Simulation summary

Within DFT (PBE), tetragonal DyFe8NiSi2 (I41/amd, tetragonal) is found to have a unit cell volume of 612.5 Å³ and a number of formula units Z of 4.
cubic TaTiIr4 (F-43m, cubic) was studied in DFT (PBE), where its unit cell volume equals 385.2 Å³, its number of formula units Z equals 4 and its volume per atom equals 16.05 Å³.
Within r2SCAN meta-GGA, Cs3MnO3 (P-1) is found to have a unit cell volume of 329.7 Å³, a number of atoms in the cell of 14 and a volume per atom of 23.55 Å³.
tetragonal LiCu3Ti5O6 (I4mm, tetragonal) was studied in r2SCAN meta-GGA, where its unit cell volume (Z = 2) equals 298.8 Å³ and its volume per atom equals 9.960 Å³.
Within DFT (PBE), rhombohedral KPd3ZnS2 (R-3m, rhombohedral) is found to have a unit cell volume (hexagonal axes, 21 atoms) of 506.3 Å³ and a volume per atom of 24.11 Å³.
Within r2SCAN meta-GGA, Sc4Fe3Pd (Cmmm) is found to have a unit cell volume of 275.6 Å³ and a number of atoms in the cell of 16.
orthorhombic In5N2P3 (Imm2, orthorhombic) was studied in DFT (PBEsol), where its unit cell volume (Z = 2) equals 417.0 Å³ and its volume per atom equals 20.85 Å³.
hexagonal MnHfSi (P63/mmc, hexagonal) was studied in WC (remark: doubtful), where its unit cell volume (6 atoms) equals 87.58 Å³.
Within r2SCAN meta-GGA, orthorhombic Pr2Ru3Ge5 (Ibam, orthorhombic) is found to have a unit cell volume (40 atoms) of 734.4 Å³.
Within r2SCAN+rVV10, trigonal CaLaPd2As2 (P-3m1, trigonal) is found to have a unit cell volume of 129.4 Å³ and a number of formula units Z of 1.
Within r2SCAN meta-GGA, orthorhombic SrCaLu2O5 (Cmc21, orthorhombic) is found to have a unit cell volume of 512.6 Å³ and a number of atoms in the cell of 36.
Within DFT-LDA, hcp Al (P63/mmc) is found to have a unit cell volume of 31.90 Å³, a number of atoms in the cell of 2 and a volume per atom of 15.95 Å³.
WP2 (Cmc21) was studied in DFT (PBE), where its unit cell volume equals 178.9 Å³ and its number of formula units Z equals 4.
Within r2SCAN meta-GGA, tetragonal Zn3CoSe4 (I-42m, tetragonal) is found to have a unit cell volume (16 atoms) of 359.4 Å³ and a volume per atom of 22.46 Å³.
Within SevenNet-l3i5 (machine-learned potential), Mg6NiGa2 (P-62m) is found to have a unit cell volume of 170.4 Å³ and a number of atoms in the cell of 9.
rhombohedral Ba2CuAl (R3m, rhombohedral) was studied in rev-vdW-DF2, where its unit cell volume (hexagonal axes, Z = 3) equals 457.7 Å³.
Within r2SCAN meta-GGA, triclinic YZr4O9 (P1, triclinic) is found to have a unit cell volume of 171.9 Å³ and a number of atoms in the cell of 14.
Within HSE06 hybrid DFT, Li2C2 (Immm) is found to have a unit cell volume (8 atoms) of 92.88 Å³.
orthorhombic Mg2Hg (Pnma, orthorhombic) was studied in r2SCAN meta-GGA, where its unit cell volume (12 atoms) equals 250.8 Å³.
Within r2SCAN+rVV10, monoclinic CsNbWO5F2 (P21, monoclinic) is found to have a unit cell volume of 307.0 Å³ and a number of formula units Z of 2.
NaAcS2 (R-3m) was studied in r2SCAN+rVV10, where its unit cell volume (hexagonal axes, 12 atoms) equals 323.4 Å³ and its volume per atom equals 26.95 Å³.
rhombohedral Zn2SSe (R3m, rhombohedral) was studied in optB86b-vdW+U, where its unit cell volume (hexagonal axes) equals 246.5 Å³ and its number of atoms in the cell equals 12.
TaCl3 (C2/m) was studied in PBE+D3, where its unit cell volume (16 atoms) equals 367.8 Å³.
tetragonal Rb5NaSOTe (P4mm, tetragonal) was studied in HSE06 hybrid DFT, where its unit cell volume equals 382.0 Å³ and its number of formula units Z equals 1.
tetragonal TaIrCu2 (P4/mmm, tetragonal) was studied in DFT (PBE), where its unit cell volume equals 57.10 Å³ and its number of formula units Z equals 1.
Within BEEF-vdW, tetragonal PbSe (I4/mmm, tetragonal) is found to have a unit cell volume of 123.8 Å³ and a number of formula units Z of 2.
Within r2SCAN+U+rVV10, orthorhombic MnC5O5I (Cmcm, orthorhombic) is found to have a unit cell volume (Z = 4) of 818.4 Å³.
Rb2AgVS4 (Fddd) was studied in DFT (PBE), where its unit cell volume equals 1907 Å³ and its number of atoms in the cell equals 64.
Within r2SCAN+rVV10, orthorhombic LiLu2Te3 (Immm, orthorhombic) is found to have a unit cell volume of 321.1 Å³ and a number of formula units Z of 2.
Ce3Ni2Si8 (Cmmm) was studied in DFT (PBE), where its unit cell volume equals 448.5 Å³ and its number of formula units Z equals 2.
monoclinic AlGa3As4 (Cc, monoclinic) was studied in GFN1-xTB (tight binding), where its unit cell volume equals 749.0 Å³ and its number of atoms in the cell equals 32.
orthorhombic KAuO2 (Pmmm, orthorhombic) was studied in r2SCANh, where its unit cell volume equals 63.00 Å³ and its number of atoms in the cell equals 4.